DFT results

Calculations on KLuNiO3 [Cmcm] with r2SCAN+U yield a ΔE to next VB (same spin) of 0.11 eV.
With r2SCAN meta-GGA, we obtain for the 193Ir Mössbauer spectrum of W2Ru3Ir3 [Pm] an average isomer shift relative to Ir metal of 0.93 mm/s.
Calculations on orthorhombic perovskite LaScO3 with r2SCAN meta-GGA yield a density ρ of 5.78 g/cm^3, a formation energy ΔEcp relative to the most competing phases of -63 meV atom⁻¹ and an E_coh per atom of 7.13 eV per atom. Experimentally, it has a density of 5.786 g/cm³ (perovskite, from unit-cell volume).
With r2SCAN+rVV10, we obtain for the (001) surface of Sc2S [P4/nmm] an E_surf of 0.75 J/m².